At the r²SCAN level, cubic La2CoRuAl6 (Fm-3m) shows a unit cell volume (Z = 4) of 795.6 Å³.
At the r²SCAN level, rorisite (CaClF) (P4/nmm) shows a unit-cell volume (Z = 2) of 102.8 Å³ and a volume per atom of 17.13 Å³.
At the HSE06 level, triclinic Pb2AuI7 (P-1) shows a unit cell volume (Z = 1) of 423.7 Å³.
At the PBEsol level, InB3As4 (Cm) shows a volume of the unit cell (Z = 2) of 266.1 Å³.